First-principles data

crystal; symmetry; theory; result
La2HfTiO4N2; P2_1; r2SCAN; "unit cell volume 262.4 Å³; number of formula units Z 2; volume per atom 13.12 Å³"
Fe2ZrO4; I-4; r2SCAN; volume of the unit cell (28 atoms) 297.9 Å³
MgNb2O6; P4_2/mnm; PBE; "conventional cell volume 209.8 Å³; number of formula units Z 2"
TaRu2Al5; I4/mmm; PBEsol; "unit-cell volume 235.8 Å³; number of atoms in the cell 16"
Co2NiSi6; P-3m1; PBEsol; "unit cell volume 113.3 Å³; number of formula units Z 1"
Ba2CuSi; R3m; r2SCAN; volume of the conventional unit cell (hexagonal axes, Z = 3) 447.7 Å³
fcc Co; -; r2SCAN; "unit cell volume (4 atoms) 43.23 Å³; volume per atom 10.81 Å³"
Li2Ge5; P4/mbm; PET-OMAD-S (machine-learned potential); volume of the conventional unit cell (Z = 2) 228.6 Å³